DFT results

Calculations on Y$_{2}$Se$_{2}$S (space group Immm, no. 71) (T = 300 K) with r2SCAN+rVV10 yield a grain-interior phonon thermal conductivity parallel to a at 100 nm grain size of 6.9 W/(m·K), a grain-interior phonon thermal conductivity parallel to b at 100 nm grain size of 6.7 W/(m·K) and a κ$_{L}$ ∥ c (within one 100 nm grain) of 2.3 W/(m·K).
Calculations on Mg$_{2}$SnS$_{4}$ (space group I-42m, no. 121) with SevenNet-0 (machine-learned potential) yield a volume per atom of 25.7 Å³/atom.
Calculations on NdCrOS$_{2}$ (space group C2/m, no. 12) with r2SCAN meta-GGA yield an rms vibrational amplitude of neodymium along a single axis at T = 0 K of 0.033 Å, an rms vibrational amplitude of chromium along a single axis at T = 0 K of 0.040 Å, an rms vibrational amplitude of oxygen along a single axis at T = 0 K of 0.053 Å and an rms vibrational amplitude of sulfur along a single axis at T = 0 K of 0.048 Å.
Calculations on Cs$_{2}$Li$_{2}$CeO$_{4}$ (space group C2/m, no. 12) with r2SCAN shifted to the HSE06 gap yield a lowest photon energy with direct absorption coefficient α$_{dir}$ ≥ 1 μm⁻¹ of 4.32 eV, a calculated onset–gap separation (E$_{onset}$ − E$_{gap}$) of 0.23 eV, a lowest photon energy with direct absorption coefficient α$_{dir}$ ≥ 10 μm⁻¹ of 4.56 eV, an α at 589 nm (direct transitions only) of 0.00 per μm and a η$_{max}$ of an ideal 0.5 μm thick solar cell (direct transitions only) of 0.0 %.
Calculations on ScNi$_{2}$Ga (space group P6$_{3}$/mmc, no. 194) with r2SCAN meta-GGA yield a ħω_p (intraband, unscreened) of 4.87 eV, an unscreened plasma energy (minimum over polarisation directions) of 3.90 eV, an energy of the lowest plasmon mode of 14.28 eV, a negative of the ratio of the real to the imaginary part of the permittivity at 633 nm of 0.28, a solar-weighted absorptance of an optically thick sample of 40 % and a luminous transmittance of a 10 nm thick film of 33 %.
Calculations on LiNbO$_{2}$ (space group R3m, no. 160) with r2SCAN meta-GGA yield a one-dimensional √⟨u²⟩ for Li at 0 K of 8.8 pm, a one-dimensional √⟨u²⟩ for Li at room temperature of 11.7 pm, a one-dimensional √⟨u²⟩ for O at 0 K of 5.0 pm, a one-dimensional √⟨u²⟩ for O at room temperature of 6.6 pm, a one-dimensional √⟨u²⟩ for Nb at 0 K of 2.8 pm and a one-dimensional √⟨u²⟩ for Nb at room temperature of 4.8 pm.
Calculations on BaGa(BO3)F2 (space group P63/m) with HSE06 hybrid DFT yield a calculated energy band gap of 7.17 eV.
Calculations on CuAuAg$_{4}$ (space group C2/m, no. 12) with EAM (force field) yield a lowest ω$_{opt}$(Γ) (< 0 if imaginary) of 63.73 cm⁻¹.
Calculations on CaRh$_{2}$SiP (space group I4mm, no. 107) with r2SCAN meta-GGA yield an imaginary part of the dielectric constant due to interband transitions at 3 eV of 11 and an imaginary part of the dielectric constant due to interband transitions at 5 eV of 5.8.
Calculations on Ca$_{3}$Rh$_{2}$Ga$_{4}$ (space group C2/m, no. 12) with r2SCAN meta-GGA yield a density of states at the Fermi level of 0.48 per eV per atom.
With HSE06 hybrid DFT, we obtain for magnesium incorporated on the copper sublattice (Mg$_\text{Cu}$) in Cu$_{2}$CdSiTe$_{2}$S$_{2}$ (space group Fmm2, no. 42) a (0/+) thermodynamic transition level above the valence band edge of 1.15 eV and a (0/+) thermodynamic transition level below the conduction band edge of 0.02 eV.
Calculations on CuCr$_{2}$O$_{5}$ (space group C2/c, no. 15) with HSE06 hybrid DFT yield a calculated direct gap E$_{g}$^dir of 1.76 eV.
With SG4, we obtain for LaGa$_{2}$ (space group P6/mmm, no. 191) (uniaxially strained by +1% along [1-100]) a lowest ω$_{opt}$(Γ) (< 0 if imaginary) of 66.18 cm⁻¹.
With DFT-LDA, we obtain for BiTeS (space group C2/m, no. 12) (remark: without LO-TO splitting) a highest Γ-point phonon frequency of 192 cm⁻¹.
With r2SCAN meta-GGA, we obtain for the (011) face of TiMnAl (space group Imma, no. 74) a surface energy per unit area of 1.93 J/m^2.
Calculations on Pt$_{3}$PdCoNiSi$_{3}$Ge$_{3}$ (space group Pm, no. 6) (superlattice with 1/1 periodicity) with DFT-LDA (remark: doubtful: it includes the strain energy of another functional's geometry) yield a formation energy of -0.45 eV per atom.